We ran r2SCAN+rVV10 on amorphous Hf54Si36Al10 oxide (remark: a learned potential made the glass) and found that its density is 6.23 g/cm³.
We ran r2SCAN+rVV10 on CrVTe4 in P2/m, No. 10 and found that its density is 6.65 g/cm³, its energy above competing phases is 21 meV/atom, its cohesive energy is 3.56 eV/atom and its states at Fermi level is 0.24 per eV per atom.
We ran DFT (r2SCAN) on Si3Ge5 in Pmm2, No. 25 and found that its density is 4.280 g/cm³, its mean distance to the nearest neighbour is 2.395 Å, its lattice constant a is 3.944 Å, its lattice constant b is 7.891 Å, its lattice constant c is 5.577 Å and its mean distance from the Si site to its 4 nearest neighbours is 2.395 Å.
We ran DFT (r2SCAN) on CCTO (CaCu3Ti4O12) and found that its density is 5.06 g/cm³, its energy above competing phases is 11 meV/atom and its cohesive energy is 5.91 eV/atom.
We ran r2SCAN+rVV10 on amorphous tin indium gallium aluminum oxide (Sn0.57In0.2Ga0.14Al0.09O1.785) (remark: a learned potential made the glass) and found that its density is 6.30 g/cm³.
When Mo-Zr amorphous alloy (29 at.% Zr, balance Mo) is calculated with DFT (r2SCAN) (remark: a learned potential made the glass), the density is 8.720 g/cm³, the mean coordination is 12.85, the mean bond length is 2.987 Å and the formation energy is 0.214 eV/atom.
When Ca3Cu12BeO16 in Fmm2 is calculated with hybrid DFT (HSE06), the density is 5.63 g/cm³.
When HfTi2InB in P4/mmm is calculated with DFT (r2SCAN), the density is 7.71 g/cm³.
When YTi4N5 in P-1, No. 2 is calculated with DFT (r2SCAN), the density is 5.28 g/cm³, the energy above competing phases is 99 meV/atom, the cohesive energy is 6.53 eV/atom and the states at Fermi level is 0.31 per eV per atom.
When Ti2V3H in I-4m2, No. 119 is calculated with DFT (r2SCAN), the density is 5.26 g/cm³, the energy above competing phases is 55 meV/atom, the cohesive energy is 4.38 eV/atom and the states at Fermi level is 1.01 per eV per atom.
When Cs3TaSb8 in C2, No. 5 is calculated with DFT (r2SCAN), the density is 4.48 g/cm³, the energy above competing phases is 46 meV/atom and the cohesive energy is 2.87 eV/atom.
We ran DFT (r2SCAN) on MnCuGe in F-43m, No. 216 and found that its density is 6.50 g/cm³, its cohesive energy is 3.66 eV/atom and its states at Fermi level is 0.198 per eV per atom.
When BaIn2Ge2As2 in P-3m1, No. 164 is calculated with r2SCAN+rVV10, the density is 5.67 g/cm³, the energy above competing phases is 41 meV/atom, the cohesive energy is 3.64 eV/atom and the states at Fermi level is 0.01 per eV per atom.
When SiI4 in Pbcn, No. 60 is calculated with DFT (r2SCAN), the density is 3.77 g/cm³, the energy above competing phases is 5 meV/atom and the cohesive energy is 2.37 eV/atom. Experimentally, SiI4 (Pa-3) has a density of 4.1 g/cm³ and a cohesive energy of 2.18 eV per atom (heats of formation).
We ran DFT (r2SCAN) on CaY in R-3m, No. 166 and found that its density is 2.86 g/cm³.
When BaSrPb2Br2 in R3m, No. 160 (SL with (m, n) = (1, 1)) is calculated with DFT (PBEsol), the density is 6.344 g/cm³, the mean distance to the nearest neighbour is 3.117 Å, the lattice constant a is 4.916 Å, the lattice constant c is 29.98 Å, the mean distance from Ba to its 7 nearest neighbours is 3.376 Å and the mean distance from Sr to its 7 nearest neighbours is 3.260 Å.
We ran optB86b-vdW on α-Mg3Bi2 and found that its density is 5.82 g/cm³, its energy above competing phases is -47 meV/atom and its states at Fermi level is 0.04 per eV per atom. In the lab, it shows a density of 5.945 g/cm³ (298 K).
When joséite-B (Bi4Te2S) is calculated with r2SCAN+D4, the density is 8.06 g/cm³, the energy above competing phases is 7 meV/atom and the states at Fermi level is 0.02 per eV per atom. Experiment gives Bi4Te2S (R-3m) a density of 8.44 g/cm³ (joséite-B).
We ran DFT (r2SCAN) on NiTa8C4S8 in R-3m and found that its density is 9.35 g/cm³, its energy above competing phases is 18 meV/atom, its cohesive energy is 6.84 eV/atom and its states at Fermi level is 0.21 per eV per atom.
We ran DFT (r2SCAN) on MgZrIrCo in F-43m, No. 216 (biaxially strained by +3% in the (110) plane) and found that its density is 9.495 g/cm³, its mean distance to the nearest neighbour is 2.700 Å, its shortest distance from Zr to its first shell of neighbours is 2.697 Å, its longest distance from Zr to its first shell of neighbours is 2.808 Å and its strain normal to the (110) plane is -2.322 %.
When Pb2OSe in P4/nmm, No. 129 is calculated with hybrid DFT (HSE06), the density is 8.448 g/cm³, the mean distance to the nearest neighbour is 2.554 Å, the lattice constant a is 4.614 Å, the lattice constant c is 9.407 Å and the mean distance from the Pb site to its first shell of neighbours is 2.434 Å.
When B2 NiAl is calculated with DFT (r2SCAN), the density is 6.06 g/cm³, the energy above competing phases is -57 meV/atom, the cohesive energy is 4.80 eV/atom and the states at Fermi level is 0.39 per eV per atom. Measurements on NiAl (Pm-3m) find a density of 5.9 g/cm³ (B2, approximate).
We ran hybrid DFT (HSE06) on PtZnP6 in Pn-3 and found that its density is 5.34 g/cm³ and its energy above competing phases is 164 meV/atom.
We ran DFT (r2SCAN) on CoPd2Ag in P-6m2, No. 187 and found that its density is 10.73 g/cm³, its energy above competing phases is 86 meV/atom, its cohesive energy is 3.91 eV/atom and its states at Fermi level is 0.81 per eV per atom.